Computed values

| Crystal | Space group | Theory | ε″ (interband, 3 eV) | ε″ (interband, 5 eV) |
|---|---|---|---|---|
| Sr₂Au₃Ga₆ | #189 | DFT-r2SCAN | 12 | 5.1 |